Simulation summary

compound; symmetry; system; functional; remark; result
rock-salt GeSe; Fm-3m; electrons; HSE06 + spin-orbit coupling; -; "S at carrier concentration 1e+18 cm⁻³ and T = 900 K 45 μV/K; S at carrier concentration 1e+19 cm⁻³ and T = 900 K -94 μV/K; S at carrier concentration 1e+20 cm⁻³ and T = 900 K -230 μV/K; S at carrier concentration 1e+21 cm⁻³ and T = 900 K -137 μV/K"
Ca4InGe3; #25; -; r2SCAN; -; "small-sphere absorption in water over the 400–700 nm range 11 μm²/μm³; small-sphere absorption in water over the 700–1350 nm range 6.5 μm²/μm³"
Ti4NbC3N2; R3m; spin-orbit: if heavy; r2SCAN with the coupling to phonons; -; Sommerfeld constant from r2SCAN with any spin-orbit coupling correction included 12.96 mJ/(mol K²)
Sc2Ag; Cmcm; -; r2SCAN; -; "partial DOS of Sc 3d states at EF per eV and Sc atom 1.41; partial DOS of Ag 4d states at EF per eV and Ag atom 0.10"
SrRu2O6; #162; -; r2SCAN; -; ⟨μ_spin(Ru)⟩ including induced moments 2.44 μB
C6H5IN2O2; #2; -; r2SCAN+rVV10; -; "energy above the convex hull 433 meV atom⁻¹; E_coh 4.73 eV/atom; volumetric mass density 2.42 g/cc; SOC-corrected formation energy -0.061 eV/atom"
Ti4ZnSi7; #119; -; r2SCAN; -; "dNN(Si–Si) 2.42 Å; dNN(Zn–Si) 2.51 Å; dNN(Ti–Si) 2.55 Å"
LaIn2Sn; #123; -; r2SCAN; -; "spectral width of the hyperbolic regime 0.00 eV; mean imaginary dielectric constant ε₂ due to interband transitions at wavelengths of 800 to 2500 nm 42"
ordered CuInTe1.5S0.5; #5; point defect Sn_In; HSE06; -; "transition level ε(+/0) measured from the VBM 0.73 eV; transition level ε(+/0) measured down from the CBM 0.26 eV; transition level ε(0/-) measured from the VBM 0.83 eV; transition level ε(0/-) measured down from the CBM 0.16 eV"
CaMn2NAs; #63; -; r2SCAN; -; net magnetization 0.0 Bohr magnetons per atom
CrRePt6; P4/mmm; -; PET-OMat-S (machine-learned potential); without LO-TO splitting; maximum zone-center phonon frequency (no LO-TO splitting) 203 cm⁻¹
F-43m ZnTe(100) on Pnma BaCeO3(010), fit 2; -; -; r2SCAN+rVV10 with HSE06 band edges; -; "ΔEv (ZnTe relative to BaCeO3) 1.77 eV; ΔEc (ZnTe relative to BaCeO3) -0.0989 eV"
TiMo2Se4S2; P3m1; -; r2SCAN+rVV10; -; "average partial charge on titanium by Bader partitioning 1.78 e; average partial charge on molybdenum by Bader partitioning 1.07 e; average partial charge on selenium by Bader partitioning -0.52 e; average partial charge on sulfur by Bader partitioning -0.91 e"
NaScPuBr6; #163; -; r2SCAN+rVV10; -; "dNN(Sc–Br) 2.68 Å; dNN(Pu–Br) 2.94 Å; dNN(Na–Br) 2.95 Å"
HfZrTiNi3PdAs4; #6; -; r2SCAN; -; "zz component of the Hf electric-field-gradient tensor in its principal axis system -15.8 ×10²¹ V/m²; Hf quadrupolar asymmetry parameter ηQ 0.73; abs(CQ) for Hf 1289 MHz; highest NQR transition frequency for Hf 261 MHz; zz component of the Zr electric-field-gradient tensor in its principal axis system -3.77 ×10²¹ V/m²; Zr quadrupolar asymmetry parameter ηQ 0.18"
Ba3Fe2TiO8; Ama2; -; r2SCAN+U; -; "normalized volume derivative of the magnetic moment, (V/M)(dM/dV) 0.06; K 109 GPa"
K3YPu2O9; #5; -; r2SCAN+U; -; "dNN(Pu–O) 1.94 Å; dNN(Y–O) 2.17 Å; dNN(K–O) 2.87 Å"
Sr2Ru2As2N; C2/m; -; r2SCAN; -; density of states within about 0.4 eV of the Fermi energy 0.476 states/eV per atom
SrHAsO4·H2O; #61; -; r2SCAN; -; electron effective mass m* 0.50 mₑ
rhombohedral CaC6; -; mobile electrons; HSE06 + spin-orbit coupling; -; "S at carrier concentration 1e+18 cm⁻³ and T = 600 K -3 μV/K; S at carrier concentration 1e+19 cm⁻³ and T = 600 K -3 μV/K; S at carrier concentration 1e+20 cm⁻³ and T = 600 K -3 μV/K; S at carrier concentration 1e+21 cm⁻³ and T = 600 K -3 μV/K"
MgPt7In2P2; #139; -; r2SCAN; -; ρλ figure of merit along the worst transport axis 30.0 ×10⁻¹⁶ Ω m²
CrMnFeGa; F-43m; -; r2SCAN; -; "unscreened Drude plasma energy 2.93 eV; lowest-energy plasmon 15.84 eV; fraction of incident sunlight absorbed by an opaque specimen 51 %; fraction of daylight transmitted by a 10-nm-thick film 22 %; mean imaginary dielectric constant ε₂ due to interband transitions at wavelengths of 800 to 2500 nm 28"
HfNi4Zn2Ge; #123; -; r2SCAN; -; cell volume per atom 13 A^3/atom
non-crystalline HfO2-SiO2-ZrO2 (molar ratio 46:36:18); -; -; r2SCAN+rVV10; a learned potential made the glass; "specific heat capacity in the harmonic approximation at 500 K 0.454 J/g·K; specific heat capacity in the harmonic approximation at 600 K 0.474 J/g·K"